According to PBEsol, with the gap widened to HSE06's, InSiSe3 (space group R-3) (carriers: electrons) has a high-frequency dielectric constant with the band gap corrected to the HSE06 value of 8.1 and a total (electronic + ionic) dielectric constant with the gap shifted to that of HSE06 of 15.0.
At the HSE level, positive charge carriers (holes) in fergusonite TmNbO$_{4}$ shows a maximum PF/τ at 300 K with a Seebeck coefficient of at least 100 μV/K in magnitude of 9.3 ×10¹⁰ W/(m K² s).
At the r²SCAN level, Sc$_{3}$Zr$_{2}$In$_{4}$ intermetallic (space group C2/m) (remark: metallic, and in good metals electrons carry most of the heat) shows a Pugh ratio (K/G) of 2.39, a compressional wave velocity of 4.45 km/s, a transverse speed of sound of 2.31 km/s, an average speed of sound of 2.58 km/s, a Debye temperature θ$_{D}$ of 272 K and an amorphous limit of the lattice thermal conductivity of 0.63 W/(m K).
At the r²SCAN level, TaGe$_{2}$/diamond(001) shows an interface energy of 4.26 J m-2.
According to HSE, the calcium copper rhodium oxide Ca$_{5}$Cu$_{2}$Rh$_{2}$O$_{12}$ (space group P1) has a calculated energy gap of 1.3 eV.
According to HSE, the strontium hafnium oxide Sr$_{2}$Hf$_{7}$O$_{16}$ (space group R-3) has a calculated energy gap of 6.1 eV.
According to HSE, Cu$_{2}$ZnSnSeS$_{3}$ (space group P1) has a highest principal lattice thermal conductivity at 300 K from the Peierls–Boltzmann equation with the HSE06 hybrid functional of 7.65 W/(m K).
According to r2SCAN+rVV10, the rubidium sodium protactinium bromide RbNaPaBr$_{6}$ (space group P-31c) has an average Bader volume of Rb of 29.5 Å3, an average Bader volume of Na of 9.5 Å3, an average Bader volume of Pa of 20.8 Å3 and an average Bader volume of Br of 44.7 Å3.